| formula | symmetry | case | functional | theoretical band gap Eg [eV] | observed |
|---|---|---|---|---|---|
| NbRh3 | Pm-3m | +1.5% biaxial strain in the (110) plane | GGA-PBEsol | 0.00 | - |
| Hg | R-3m | - | r²SCAN | 0.00 | band gap 0 eV (solid, a metal, no gap) |
| Ca2Pt3Cu | R-3m | - | r²SCAN | 0.00 | - |
| BaMgPO4F | C2/c | - | HSE06 | 6.96 | - |
| Na8GeP4 | Fd-3m | - | HSE06 | 1.04 | - |
| C8H12Cl2O4 | P21/c | - | HSE06 | 7.00 | - |
| Mo3GaSi5 | Pnma | - | r²SCAN | 0.00 | - |
| Ag3Zn5 | Cmmm | - | r²SCAN | 0.00 | - |
| PbPu2Cl8 | C2/m | - | HSE06 | 3.48 | - |
| Li3AlN2 | Ia-3 | - | r²SCAN | 3.57 | band gap 4.4 eV (direct) |
| zircon-type PbThV2O8 | I-4m2 | - | r²SCAN | 2.52 | - |
| MgCu4Ga | F-43m | - | r²SCAN | 0.00 | - |
| InGa3N3Sb | Cm | biaxial ε∥ = -1.2%, (001) plane | GGA-PBEsol | 0.00 | - |
| KCdAuS2 | P2/c | - | HSE06 | 2.98 | - |
| LaOF | P4/nmm | - | HSE06 | 6.14 | - |
| Rb2TiO3 | Cmce | - | G0W0 with spin-orbit coupling | 6.64 | - |